* Ce$_2$SeF$_4$ (R$\bar{3}$m): r2SCAN+U field gradient Vzz (Se) -0.89 ×10²¹ V/m², field gradient's asymmetry (Se) 0.41
* Al$_5$AgPtCa (Imm2): r²SCAN field gradient Vzz (Ca) 3.16 ×10²¹ V/m², field gradient's asymmetry (Ca) 0.09, quadrupole coupling size (Ca) 3.12 MHz, highest NQR line (Ca) 0.668 MHz, field gradient Vzz (Ag) 2.31 ×10²¹ V/m²
* Ba$_5$Si$_2$As (I4/mcm): r²SCAN field gradient Vzz (Si) 3.02 ×10²¹ V/m², field gradient's asymmetry (Si) 0.23, field gradient Vzz (As) 4.79 ×10²¹ V/m², field gradient's asymmetry (As) 0.00, quadrupole coupling size (As) 36.0 MHz, highest NQR line (As) 18.0 MHz
* Mg5Rh4Zn (P4/mmm): r²SCAN field gradient Vzz (Zn) -3.79 ×10²¹ V/m², field gradient's asymmetry (Zn) 0.00, quadrupole coupling size (Zn) 11.2 MHz, highest NQR line (Zn) 3.35 MHz
* Rh$_3$Ni$_2$ (C2/m): r²SCAN field gradient Vzz (Ni) 0.72 ×10²¹ V/m², field gradient's asymmetry (Ni) 0.84, quadrupole coupling size (Ni) 2.81 MHz, highest NQR line (Ni) 1.56 MHz
* Sn$_3$SrBr$_8$ (R$\bar{3}$m): r2SCAN+rVV10 field gradient Vzz (Sr) 2.42 ×10²¹ V/m², field gradient's asymmetry (Sr) 0.00, quadrupole coupling size (Sr) 17.8 MHz, highest NQR line (Sr) 2.97 MHz, field gradient Vzz (Sn) 2.75 ×10²¹ V/m², field gradient's asymmetry (Sn) 0.11
* BiSn$_2$Ga (R3m): r2SCAN+rVV10 field gradient Vzz (Ga) 5.03 ×10²¹ V/m², field gradient's asymmetry (Ga) 0.00, quadrupole coupling size (Ga) 20.8 MHz, highest NQR line (Ga) 10.4 MHz, field gradient Vzz (Bi) 21.3 ×10²¹ V/m², field gradient's asymmetry (Bi) 0.00
* PtPd$_2$Cr (I$\bar{4}$m2): r²SCAN field gradient Vzz (Cr) -1.05 ×10²¹ V/m², quadrupole coupling size (Cr) 3.80 MHz, highest NQR line (Cr) 1.92 MHz
* SnLa$_4$S$_3$ (I4/mmm): r2SCAN+rVV10 field gradient Vzz (Sn) -3.05 ×10²¹ V/m², field gradient's asymmetry (Sn) 0.00
* Zr$_4$C$_2$SbSe (P$\bar{6}$m2): r²SCAN field gradient Vzz (Se) 7.06 ×10²¹ V/m², field gradient's asymmetry (Se) 0.00
* MgK$_2$RbCl$_5$ (Immm): r2SCAN+rVV10 field gradient Vzz (Rb) 2.53 ×10²¹ V/m², field gradient's asymmetry (Rb) 0.53, quadrupole coupling size (Rb) 8.18 MHz, highest NQR line (Rb) 4.28 MHz, field gradient Vzz (K) -1.28 ×10²¹ V/m², field gradient's asymmetry (K) 0.24
* PdBa$_2$Ge$_3$ (Fmmm): r²SCAN field gradient Vzz (Pd) 13.1 ×10²¹ V/m², field gradient's asymmetry (Pd) 0.02, quadrupole coupling size (Pd) 210 MHz, highest NQR line (Pd) 62.9 MHz
* Ga$_3$Pd$_4$ScLa$_2$ (P$\bar{4}$m2): r²SCAN field gradient Vzz (La) 4.57 ×10²¹ V/m², field gradient's asymmetry (La) 0.89, quadrupole coupling size (La) 22.8 MHz, highest NQR line (La) 4.46 MHz, field gradient Vzz (Sc) 3.12 ×10²¹ V/m², field gradient's asymmetry (Sc) 0.00
* NpY$_2$Cs$_2$Se$_6$ (C2/m): r2SCAN+rVV10 field gradient Vzz (Cs) -11.4 ×10²¹ V/m², field gradient's asymmetry (Cs) 0.06, quadrupole coupling size (Cs) 0.945 MHz, highest NQR line (Cs) 0.202 MHz, field gradient Vzz (Y) 1.44 ×10²¹ V/m², field gradient's asymmetry (Y) 0.15
* GaCuIrMg$_3$Y$_3$ (P$\bar{6}$): r²SCAN field gradient Vzz (Y) 4.90 ×10²¹ V/m², field gradient's asymmetry (Y) 0.18, field gradient Vzz (Mg) 0.22 ×10²¹ V/m², field gradient's asymmetry (Mg) 0.41, quadrupole coupling size (Mg) 1.07 MHz, highest NQR line (Mg) 0.312 MHz
* SrPO$_3$F (P2$_1$/c): r²SCAN field gradient Vzz (Sr) -5.45 ×10²¹ V/m², field gradient's asymmetry (Sr) 0.59, quadrupole coupling size (Sr) 40.2 MHz, highest NQR line (Sr) 6.50 MHz, field gradient Vzz (P) 9.11 ×10²¹ V/m², field gradient's asymmetry (P) 0.16
* Zn$_2$Au$_5$ (Ibam): r²SCAN field gradient Vzz (Zn) 2.55 ×10²¹ V/m², field gradient's asymmetry (Zn) 0.85, quadrupole coupling size (Zn) 7.51 MHz, highest NQR line (Zn) 2.03 MHz
* CaCs$_2$IBr$_3$ (Immm): r2SCAN+rVV10 field gradient Vzz (Cs) -3.42 ×10²¹ V/m², field gradient's asymmetry (Cs) 0.21, quadrupole coupling size (Cs) 0.284 MHz, highest NQR line (Cs) 0.061 MHz, field gradient Vzz (Ca) 1.01 ×10²¹ V/m², field gradient's asymmetry (Ca) 0.69
* NiTe (R3m): r²SCAN field gradient Vzz (Ni) -5.00 ×10²¹ V/m², field gradient's asymmetry (Ni) 0.27, quadrupole coupling size (Ni) 19.6 MHz, highest NQR line (Ni) 9.92 MHz, field gradient Vzz (Te) -2.44 ×10²¹ V/m², field gradient's asymmetry (Te) 0.77
* VRb$_4$Te$_4$ (P4$_2$/nmc): r2SCAN+rVV10 field gradient Vzz (Rb) 1.69 ×10²¹ V/m², field gradient's asymmetry (Rb) 0.06, quadrupole coupling size (Rb) 5.46 MHz, highest NQR line (Rb) 2.73 MHz, field gradient Vzz (V) -5.45 ×10²¹ V/m², field gradient's asymmetry (V) 0.00
* Tl$_3$LiSb$_2$Se$_6$ (C2/m): r2SCAN+rVV10 field gradient Vzz (Li) -0.03 ×10²¹ V/m², field gradient Vzz (Sb) 0.37 ×10²¹ V/m², field gradient's asymmetry (Sb) 1, quadrupole coupling size (Sb) 4.82 MHz, highest NQR line (Sb) 1.28 MHz
* Au$_3$Pd$_4$Hf (P4/mmm): r²SCAN field gradient Vzz (Hf) -2.29 ×10²¹ V/m², field gradient's asymmetry (Hf) 0.00, quadrupole coupling size (Hf) 187 MHz, highest NQR line (Hf) 40.1 MHz, field gradient Vzz (Pd) -5.21 ×10²¹ V/m², field gradient's asymmetry (Pd) 0.13
* ScTl$_3$F$_6$ (Fm$\bar{3}$m): r²SCAN field gradient Vzz (Sc) 0.00 ×10²¹ V/m², field gradient Vzz (F) 1.30 ×10²¹ V/m², field gradient's asymmetry (F) 0.00
* PtRuYGe$_2$ (I$\bar{4}$m2): r²SCAN field gradient Vzz (Y) -3.31 ×10²¹ V/m², field gradient's asymmetry (Y) 0.00, field gradient Vzz (Ru) -3.90 ×10²¹ V/m², field gradient's asymmetry (Ru) 0.00, quadrupole coupling size (Ru) 43.4 MHz, highest NQR line (Ru) 13.0 MHz
* CrAg$_2$K$_3$F$_9$ (P$\bar{3}$m1): r2SCAN+U field gradient Vzz (Ag) 0.00 ×10²¹ V/m², field gradient Vzz (Cr) -0.03 ×10²¹ V/m²
* CuAsSe$_2$ (Pnma): r2SCAN+rVV10 field gradient Vzz (Cu) -1.01 ×10²¹ V/m², field gradient's asymmetry (Cu) 0.25, quadrupole coupling size (Cu) 5.36 MHz, highest NQR line (Cu) 2.71 MHz, field gradient Vzz (As) -14.6 ×10²¹ V/m², field gradient's asymmetry (As) 0.04
* SnIn$_3$Tl$_3$I$_8$ (R$\bar{3}$m): r2SCAN+rVV10 field gradient Vzz (Sn) 0.055 ×10²¹ V/m², field gradient's asymmetry (Sn) 0.00
* CeNaP$_2$O$_7$ (Pnma): r2SCAN+U field gradient Vzz (Na) -0.74 ×10²¹ V/m², field gradient's asymmetry (Na) 0.31, quadrupole coupling size (Na) 1.85 MHz, highest NQR line (Na) 0.939 MHz
* MoO3 (P6/mmm): r²SCAN field gradient Vzz (Mo) -4.20 ×10²¹ V/m², field gradient's asymmetry (Mo) 0.83, quadrupole coupling size (Mo) 2.23 MHz, highest NQR line (Mo) 0.608 MHz
* Pd4SiP (Pnma): r²SCAN field gradient Vzz (Si) 0.65 ×10²¹ V/m², field gradient's asymmetry (Si) 0.52, field gradient Vzz (P) -2.60 ×10²¹ V/m², field gradient's asymmetry (P) 0.41
* NbW5Mo6 (Immm): r²SCAN field gradient Vzz (Nb) 0.64 ×10²¹ V/m², field gradient's asymmetry (Nb) 0.12, quadrupole coupling size (Nb) 4.94 MHz, highest NQR line (Nb) 0.822 MHz
* Ag$_2$Mg$_2$Sc (Cmmm): r²SCAN field gradient Vzz (Sc) -0.35 ×10²¹ V/m², field gradient's asymmetry (Sc) 0.63, quadrupole coupling size (Sc) 1.88 MHz, highest NQR line (Sc) 0.385 MHz, field gradient Vzz (Mg) 0.41 ×10²¹ V/m², field gradient's asymmetry (Mg) 0.63